DFT results

According to r2SCAN meta-GGA, SrCaThPo4 [P2/m] has a volume of the unit cell (7 atoms) of 294.0 Å³. At the r2SCAN meta-GGA level, Co3Ni2Ag3 intermetallic [Cmmm] shows a volume of the unit cell of 215.0 Å³ and a number of atoms in the cell of 16. According to HSE06 hybrid DFT, Ge2Si2C [R3m] has a volume of the unit cell (hexagonal axes) of 505.0 Å³ and a number of formula units Z of 6. At the r2SCAN meta-GGA level, Ge7S2SeTe4 [R3m] shows a volume of the unit cell (hexagonal axes) of 1059 Å³, a number of formula units Z of 3 and a volume per atom of 25.22 Å³. At the WC level, Au3Zn intermetallic [Pm-3m] shows a volume of the unit cell (4 atoms) of 66.29 Å³ and a volume per atom of 16.57 Å³. At the r2SCAN meta-GGA level, B2S3 [C2] shows a volume of the unit cell (40 atoms) of 1640 Å³. At the DFT (PBE) level, TiBrCl [Fddd] shows a volume of the unit cell of 1087 Å³, a number of formula units Z of 16 and a volume per atom of 22.66 Å³. According to PET-MAD-S 1.6 (machine-learned potential), ScInAl2N4 (scandium indium aluminum nitride) [P2/m] has a volume of the unit cell of 80.30 Å³ and a number of formula units Z of 1. At the r2SCAN meta-GGA level, LaMnFeS4 (lanthanum manganese iron sulfide) [I222] shows a volume of the unit cell of 308.1 Å³ and a number of formula units Z of 2. According to DFT-LDA, auricupride (AuCu3) has a volume of the unit cell (Z = 1) of 49.61 Å³. At the PBE+U level, BaMn2Ga2O6 [I-42m] shows a volume of the unit cell of 789.8 Å³ and a number of formula units Z of 4. At the r2SCAN+rVV10 level, Be2ReO(OH)N2 [Pmn2_1] shows a volume of the unit cell of 125.6 Å³ and a number of formula units Z of 2. According to MACE-MPA-0 (machine-learned potential), Sr2ZrTiO6 [Amm2] has a volume of the unit cell of 276.3 Å³ and a number of atoms in the cell of 20. According to r2SCAN+rVV10, Ba4Nd4Zn3PtO15 [P6_3mc] has a volume of the unit cell (54 atoms) of 801.9 Å³ and a volume per atom of 14.85 Å³. At the r2SCAN meta-GGA level, NdCdAsO [P4/nmm] shows a volume of the unit cell of 161.2 Å³ and a number of formula units Z of 2. At the DFT (PBEsol) level, In7GaN5Sb3 [R3m] shows a volume of the unit cell (hexagonal axes, Z = 3) of 983.4 Å³.